When the Al_Zr defect in ZrY2CaO6 (#146) is calculated with r2SCAN with HSE06 band edges (remark: further charges may be stable), the unpaired electrons (charge 0) is 1 and the unpaired electrons (charge -1) is 0.00. We ran r2SCAN+rVV10 with HSE06 band edges on the Si_Cu defect in CuLa3SiSe7 (#173) (remark: further charges may be stable) and found that its unpaired electrons (charge +3) is 0.00, its unpaired electrons (charge +2) is 1, its unpaired electrons (charge +1) is 0.00 and its unpaired electrons (charge -1) is 0.00. When the B_C defect in 6H-SiC (#186) (Wyckoff site 2b, x = 1/3, y = 2/3, z = 0.04) is calculated with r2SCAN with HSE06 band edges, the unpaired electrons (charge +1) is 0.00, the unpaired electrons (charge 0) is 1 and the unpaired electrons (charge -1) is 0.00. We ran r2SCAN with HSE06 band edges on the Mg_K defect in perovskite MgKF3 (#221) and found that its unpaired electrons (charge +1) is 0.00, its unpaired electrons (charge 0) is 1 and its unpaired electrons (charge -1) is 0.00. When the V_Sn defect in Sn2PtRuTa2 (#122) is calculated with r2SCAN with HSE06 band edges (remark: further charges may be stable), the unpaired electrons (charge +2) is 0.00, the unpaired electrons (charge +1) is 1, the unpaired electrons (charge 0) is 0.00 and the unpaired electrons (charge -3) is 1. We ran r2SCAN+rVV10 with HSE06 band edges on the V_Cs defect in Cs2SnN6H12 (#147) (remark: further charges may be stable) and found that its unpaired electrons (charge 0) is 1 and its unpaired electrons (charge -1) is 0.00. When the V_Ta defect in Ta2Cu3Tl3S8 (#5) is calculated with r2SCAN+rVV10 with HSE06 band edges (remark: further charges may be stable), the unpaired electrons (charge +1) is 0.00, the unpaired electrons (charge 0) is 1, the unpaired electrons (charge -1) is 0.00, the unpaired electrons (charge -3) is 0.00 and the unpaired electrons (charge -5) is 0.00. We ran r2SCAN with HSE06 band edges on the B_i defect in PbNaB5O9 (#14) (remark: further charges may be stable) and found that its unpaired electrons (charge +3) is 0.00, its unpaired electrons (charge +2) is 1, its unpaired electrons (charge +1) is 0.00, its unpaired electrons (charge 0) is 1, its unpaired electrons (charge -2) is 1 and its unpaired electrons (charge -3) is 0.00. We ran r2SCAN with HSE06 band edges on the F_i defect in SnSrF6 (#225) and found that its unpaired electrons (charge +1) is 0.00, its unpaired electrons (charge 0) is 1 and its unpaired electrons (charge -1) is 0.00. We ran r2SCAN with HSE06 band edges on Ce on Ca's site in SrCaSn (Pnma) (remark: further charges may be stable) and found that its unpaired electrons (charge +1) is 1. When N on S's site in Be2TeS (I-42d) is calculated with r2SCAN with HSE06 band edges (remark: further charges may be stable), the unpaired electrons (charge 0) is 1 and the unpaired electrons (charge -1) is 0.00. When the Nb_Zr defect in cubic ZrOS is calculated with r2SCAN with HSE06 band edges, the unpaired electrons (charge +1) is 0.00, the unpaired electrons (charge 0) is 1 and the unpaired electrons (charge -1) is 2. We ran r2SCAN with HSE06 band edges on the V_O defect in SnCa2O4 (#55) (4g (0.23, 0.05, 0)) (remark: further charges may be stable) and found that its unpaired electrons (charge +2) is 0.00, its unpaired electrons (charge +1) is 1 and its unpaired electrons (charge 0) is 0.00. When the Li_Nb defect in Nb2Li8O9 (#2) (atomic position 2i: 0.14, 0.12, 0.86) is calculated with r2SCAN with HSE06 band edges (remark: further charges may be stable), the unpaired electrons (charge +1) is 1, the unpaired electrons (charge 0) is 0.00, the unpaired electrons (charge -1) is 1, the unpaired electrons (charge -3) is 1 and the unpaired electrons (charge -4) is 0.00. We ran r2SCAN with HSE06 band edges on F on Se's site in CuMg2GaSe4 (I-42m) and found that its unpaired electrons (charge +1) is 0.00, its unpaired electrons (charge 0) is 1 and its unpaired electrons (charge -1) is 0.00. When the N_O defect in NbDyO4 (#88) is calculated with r2SCAN with HSE06 band edges (remark: further charges may be stable), the unpaired electrons (charge +3) is 0.00, the unpaired electrons (charge +2) is 1, the unpaired electrons (charge +1) is 0.00, the unpaired electrons (charge 0) is 1 and the unpaired electrons (charge -1) is 0.00. We ran r2SCAN with HSE06 band edges on the Ce_Mg defect in MgGeN2 (#8) (Wyckoff site 2a, x = 0.25, y = 0, z = 0.75) (remark: further charges may be stable) and found that its unpaired electrons (charge +2) is 0.00 and its unpaired electrons (charge +1) is 1. When the Ag_Hg defect in wurtzite-stannite SnHgAg2Se4 is calculated with r2SCAN+rVV10 with HSE06 band edges, the unpaired electrons (charge 0) is 1 and the unpaired electrons (charge -1) is 0.00. When the Al_Si defect in SnSiSe3 (#14) is calculated with r2SCAN+rVV10 with HSE06 band edges (remark: further charges may be stable), the unpaired electrons (charge 0) is 1 and the unpaired electrons (charge -1) is 0.00. When the V_Ge defect in CdGeN2 (#122) is calculated with r2SCAN with HSE06 band edges, the unpaired electrons (charge +4) is 0.00, the unpaired electrons (charge +2) is 0.00, the unpaired electrons (charge +1) is 1 and the unpaired electrons (charge 0) is 0.00. We ran r2SCAN with HSE06 band edges on the V_F defect in CuBaSF (#129) and found that its unpaired electrons (charge +1) is 0.00 and its unpaired electrons (charge 0) is 1. We ran r2SCAN with HSE06 band edges on the Ba_i defect in high-temperature BaGeO3 (remark: further charges may be stable) and found that its unpaired electrons (charge +2) is 0.00 and its unpaired electrons (charge +1) is 1. When the Li_Sr defect in GaLaSrO4 (#107) is calculated with r2SCAN with HSE06 band edges, the unpaired electrons (charge +1) is 0.00, the unpaired electrons (charge 0) is 1 and the unpaired electrons (charge -1) is 0.00. We ran r2SCAN+rVV10 with HSE06 band edges on the As_Zn defect in ordered RbZnAs0.5P0.5 (#187) (crystallographic site 1c: x/a = 1/3, y/b = 2/3, z/c = 0) (remark: further charges may be stable) and found that its unpaired electrons (charge +1) is 0.00, its unpaired electrons (charge 0) is 1 and its unpaired electrons (charge -1) is 0.00.